Calculated properties

| Compound | Space group | Functional | Result |
|---|---|---|---|
| Zn(IO₃)(OH) | Cc, no. 9 | r²SCAN+D4 | unit-cell volume (Z = 4) 390.6 Å³; volume per atom 13.95 Å³ |
| HfNb₂CN₂ | C2, no. 5 | DFT-PBEsol | unit-cell volume (12 atoms) 132.1 Å³; volume per atom 11.01 Å³ |
| CaZnO₂ | P4̄m2, no. 115 | r²SCAN+rVV10 | unit-cell volume 50.70 Å³; number of formula units Z 1; volume per atom 12.67 Å³ |
| Mn₅Ru | Amm2, no. 38 | DFT (r2SCAN) | unit-cell volume 132.1 Å³; number of formula units Z 2; volume per atom 11.01 Å³ |
| CuInO2 | P3m1 | DFT-PBE | unit-cell volume (4 atoms) 58.23 Å³; volume per atom 14.56 Å³ |
| Ba₂N₂Cl | C2/c, no. 15 | DFT (r2SCAN) | unit-cell volume 472.3 Å³; number of atoms in the cell 20 |
| Rb2CsScF6 | I4/m | DFT-PBEsol | unit-cell volume (Z = 2) 403.7 Å³ |
| Cu2CaCl4 | P-42m | DFT-PBEsol | unit-cell volume 168.2 Å³; number of atoms in the cell 7 |
| YAlN₂ | P6̄m2, no. 187 | RPBE | unit-cell volume 57.61 Å³; number of atoms in the cell 4; volume per atom 14.40 Å³ |
| MoRu₂Co | P6̄m2, no. 187 | DFT-PBEsol | unit-cell volume 52.71 Å³; number of formula units Z 1 |
| WI2F6 | Fmm2 | optB86b-vdW | unit-cell volume 777.2 Å³; number of atoms in the cell 36 |
| CaAl₄As₄S | Pmm2, no. 25 | DFT (r2SCAN) | unit-cell volume 1844 Å³; number of atoms in the cell 80 |
| BaFe₂O₆ | P3̄1m, no. 162 | r²SCAN+U | unit-cell volume 121.0 Å³; number of formula units Z 1; volume per atom 13.45 Å³ |
| wurtz-stannite Cu₂CdSiSe₄ | - | hybrid DFT (HSE06) | unit-cell volume (Z = 2) 364.3 Å³; volume per atom 22.77 Å³ |
| TiGe | P4/mmm, no. 123 | PET-MAD-S 1.6 (machine-learned potential) | unit-cell volume (2 atoms) 31.17 Å³; volume per atom 15.58 Å³ |
| K2Li2HfSe4 | C2/m | r²SCAN+D3(BJ)-ATM | unit-cell volume (18 atoms) 427.0 Å³ |
| sapphire (alumina) | - | PET-OMat-S (machine-learned potential) | unit-cell volume (hexagonal axes, Z = 6) 262.6 Å³ |
| Mo₃CrC₄ | Imm2, no. 44 | DFT-PBEsol | unit-cell volume 155.0 Å³; number of formula units Z 2; volume per atom 9.686 Å³ |
| ScPb₂PS₆ | Fm3̄m, no. 225 | optB86b-vdW | unit-cell volume (40 atoms) 838.1 Å³ |
| TaRhPt₂ | P4/mmm, no. 123 | DFT (r2SCAN) | unit-cell volume (4 atoms) 60.80 Å³; volume per atom 15.20 Å³ |
| CsNa₂CeCl₆ | R3, no. 146 | MACE-MPA-0 (machine-learned potential) | unit-cell volume (hexagonal axes) 970.6 Å³; number of formula units Z 3 |
| Sr4PtBi2 | I-42d | r²SCAN+rVV10 | unit-cell volume 950.9 Å³; number of formula units Z 4; volume per atom 33.96 Å³ |
| HgZnSeTe | Pmm2, no. 25 | Stillinger-Weber (force field) | unit-cell volume 112.0 Å³; number of atoms in the cell 4 |
| Mg6SSe5 | R3 | r²SCAN+D3(BJ) | unit-cell volume (hexagonal axes, Z = 3) 908.4 Å³ |
| NiRu₂Al | F4̄3m, no. 216 | DFT-PBEsol | unit-cell volume 205.2 Å³; number of atoms in the cell 16 |
| InAl₅N₄Sb₂ | R3, no. 146 | PET-OMat-S (machine-learned potential) | unit-cell volume (hexagonal axes) 653.3 Å³; number of atoms in the cell 36; volume per atom 18.15 Å³ |
| aluminum oxychloride (AlOCl) | Pmmn, no. 59 | hybrid DFT (HSE06) | unit-cell volume 101.4 Å³; number of formula units Z 2; volume per atom 16.90 Å³ |
| Sc₂ZnB₆ | R3̄m, no. 166 | DFT (r2SCAN) | unit-cell volume (hexagonal axes, Z = 3) 263.5 Å³ |
| HfSc₃Ga₄Sb₄ | I4mm, no. 107 | r²SCAN+rVV10 | unit-cell volume 518.8 Å³; number of formula units Z 2 |
| LiPt₂ | Fd3̄m, no. 227 | DFT-PBE | unit-cell volume (24 atoms) 411.1 Å³ |
| TaPO5 | C2/c | DFT-PBEsol | unit-cell volume (28 atoms) 361.7 Å³ |
| Cs₃RbV₂Br₉ | C2/m, no. 12 | r²SCAN+U+rVV10 | unit-cell volume (Z = 2) 1046 Å³ |